* Mo5RuAgAl [Pmm2]: HISS unit cell volume 119.7 Å³, number of formula units Z 1